Simulation summary

## Fe7(AsO4)6 (P-1)
r²SCAN+U results
total magnetic moment: 0.00 μB/formula unit

## Cs4RbAu2Cl3 (Amm2)
r²SCAN+rVV10 results
net moment per formula unit: 0.00 μB

## MnCl3 (R-3m)
r²SCAN+rVV10 results
total magnetic moment per formula unit: 2.50 Bohr magnetons

## GaAlTe2 (P63mc)
optB86b-vdW results
total magnetic moment: 0.00 μB/formula unit